Calculated properties

CaYCuTe3 (space group P21/m, no. 11)
functional: r2SCAN+SOC
r2SCAN+SOC band gap: 0.51 eV

C20H24N2O6S2 (space group P-1, no. 2)
functional: r2SCAN+SOC
r2SCAN+SOC band gap: 4.06 eV

IrBrCl2 (space group Cm, no. 8)
functional: r2SCAN+SOC
r2SCAN+SOC band gap: 1.90 eV

alpha-LiNH2
functional: r2SCAN+SOC
r2SCAN+SOC band gap: 3.88 eV

Cs2KTl3Cl6 (space group C2/m, no. 12)
functional: r2SCAN+SOC
r2SCAN+SOC band gap: 3.70 eV

C7H10Cl3NO4 (space group P31, no. 144)
functional: r2SCAN+SOC
r2SCAN+SOC band gap: 4.42 eV

alpha-Sn2P2O7 (space group P21/c, no. 14)
functional: r2SCAN+SOC
r2SCAN+SOC band gap: 3.78 eV

zincblende BePo
functional: r2SCAN+SOC
r2SCAN+SOC band gap: 1.19 eV

LiSrInF6 (space group P312)
functional: r2SCAN+SOC
r2SCAN+SOC band gap: 6.45 eV

BaCa2S3 (space group P-3m1, no. 164)
functional: r2SCAN+SOC
r2SCAN+SOC band gap: 2.41 eV

NaLiBa2Br6 (space group P21/c)
functional: r2SCAN+SOC
r2SCAN+SOC band gap: 5.32 eV

Ca2AlVO6 (space group P21/c, no. 14)
functional: r2SCAN+SOC
r2SCAN+SOC band gap: 1.92 eV

C9H12O4 (space group P-1, no. 2)
functional: r2SCAN+SOC
r2SCAN+SOC band gap: 3.72 eV

Cs2CuBr5 (space group I4mm, no. 107)
functional: r2SCAN+SOC
r2SCAN+SOC band gap: 0.34 eV